At the r2SCAN level, Sc2NiGa8 in P4/mmm (remark: metallic, and in good metals electrons carry most of the heat) shows a bulk over shear modulus of 1.98, a longitudinal sound speed of 4.88 km/s, a transverse sound speed of 2.68 km/s, a mean sound speed of 2.99 km/s, a Debye temperature of 351 K and a minimum lattice thermal conductivity of 0.89 W/(m K).
At the r2SCAN level, silver orthosilicate (Ag4SiO4) in P42/n shows a bulk over shear modulus of 5.92, a longitudinal sound speed of 3.63 km/s, a transverse sound speed of 1.35 km/s, a mean sound speed of 1.53 km/s, a Debye temperature of 187 K and a minimum lattice thermal conductivity of 0.59 W/(m K).
According to r2SCAN+U, double perovskite Ba2CoWO6 has a bulk over shear modulus of 2.09, a longitudinal sound speed of 5.52 km/s, a transverse sound speed of 2.99 km/s, a mean sound speed of 3.33 km/s, a Debye temperature of 418 K and a minimum lattice thermal conductivity of 1.1 W/(m K).
According to r2SCAN, Ti2VIr in P42/mmc (remark: metallic, and in good metals electrons carry most of the heat) has a bulk over shear modulus of 2.65, a longitudinal sound speed of 5.62 km/s, a transverse sound speed of 2.82 km/s, a mean sound speed of 3.16 km/s, a Debye temperature of 383 K and a minimum lattice thermal conductivity of 1.0 W/(m K).
At the r2SCAN level, TiNiSi-type TbPdAl (remark: metallic, and in good metals electrons carry most of the heat) shows a bulk over shear modulus of 3.02, a longitudinal sound speed of 4.28 km/s, a transverse sound speed of 2.05 km/s, a mean sound speed of 2.31 km/s, a Debye temperature of 254 K and a minimum lattice thermal conductivity of 0.64 W/(m K).
At the r2SCAN level, WMnIr6 in P4/mmm (remark: metallic, and in good metals electrons carry most of the heat) shows a bulk over shear modulus of 1.57, a longitudinal sound speed of 5.49 km/s, a transverse sound speed of 3.22 km/s, a mean sound speed of 3.57 km/s, a Debye temperature of 439 K and a minimum lattice thermal conductivity of 1.1 W/(m K).
According to r2SCAN+rVV10, Ba2AlSbTe5 in Cmc21 has a bulk over shear modulus of 2.43, a longitudinal sound speed of 3.08 km/s, a transverse sound speed of 1.59 km/s, a mean sound speed of 1.78 km/s, a Debye temperature of 161 K and a minimum lattice thermal conductivity of 0.32 W/(m K).
According to r2SCAN+rVV10, La2SeS2 in Immm has a bulk over shear modulus of 3.29, a longitudinal sound speed of 4.12 km/s, a transverse sound speed of 1.91 km/s, a mean sound speed of 2.16 km/s, a Debye temperature of 200 K and a minimum lattice thermal conductivity of 0.43 W/(m K).